Simulation summary

Q: What does r2SCAN+rVV10 give for LiScIn2Br6 in #14?
A: The Sc–Br nearest-neighbor distance is 2.64 Å, the Li–Br nearest-neighbor distance is 2.72 Å and the In–Br nearest-neighbor distance is 3.27 Å.

Task: estimate the HSE06 result for ZnMnF5 in #15.
Answer: computed bandgap energy 3.86 eV

Task: estimate the HSE06 result for CaAl2SnO6 in #146.
Answer: computed minimum direct band gap 4.384 eV

Q: What does r2SCAN+U with independent particles and r2SCAN+U's gap, where absorption reaches 1 per μm give for Cu4Mg2V6O21 in P1 (remark: by direct transitions alone, 0.36 eV above the indirect gap)?
A: The photon energy at α = 1 × 10⁴ cm⁻¹ is 2.29 eV.

Q: What does r²SCAN give for Ba2CuIn4Ga3 in P-4m2?
A: The product of resistivity and electron mean free path along the least favourable axis is 42.3 ×10⁻¹⁶ Ω m².

Q: What does r2SCAN+U give for scheelite-type CaMoO4 in I41/a?
A: The magnetic moment is 0.00 Bohr magnetons per atom.

Task: estimate the LAK result for a neutral Ge-on-Si antisite (site 1 of 4) in Sn5Ge3Si4 in P3m1 (36-atom cell, from the pure elements) (remark: doubtful: it includes the strain energy of another functional's geometry).
Answer: ΔEf -0.10 eV

Q: What does r²SCAN give for Nb7B6C3 in #65 (remark: metallic, and in good metals electrons carry most of the heat)?
A: The Pugh's ratio B/G is 1.38, the longitudinal wave speed cL is 8.86 km s⁻¹, the shear wave velocity is 5.38 km s⁻¹, the mean acoustic wave velocity is 5.94 km s⁻¹, the Debye characteristic temperature is 807 K and the theoretical minimum κL is 2.3 W/mK.

Task: estimate the r2SCAN with spin–orbit coupling result for YSbBr6 in #5.
Answer: spin splitting ΔEVB 54 meV and spin-orbit-induced spin splitting in the conduction band 120 meV

Task: estimate the r²SCAN result for Sc3Pd2In in #123.
Answer: 11 component of the elastic stiffness tensor in Voigt notation 147 GPa, 12 component of the elastic stiffness tensor in Voigt notation 72.1 GPa, 13 component of the elastic stiffness tensor in Voigt notation 80.6 GPa, 33 component of the elastic stiffness tensor in Voigt notation 124 GPa, 44 component of the elastic stiffness tensor in Voigt notation 49.7 GPa and 66 component of the elastic stiffness tensor in Voigt notation 42.3 GPa

Task: estimate the r2SCAN+U+rVV10 result for MnWO4 in C2/c.
Answer: Vzz(Mn) -4.14 ×10²¹ V/m², EFG asymmetry parameter η at the Mn site 0.70, magnitude of the Mn quadrupole coupling constant 33.0 MHz, highest Mn NQR frequency 9.17 MHz, Vzz(W) -34.3 ×10²¹ V/m² and EFG asymmetry parameter η at the W site 0.43

Q: What does HSE06 give for the (11-20) Cd2HgSSe2 surface in #156 (6.4 Å film)?
A: The surface electron affinity χ is 4.02 eV.